Formula  Space group  Theory  Conventional cell volume (Z = 2) [Å³]
Ca3SnO4  P21/m, #11  r2SCAN  259.7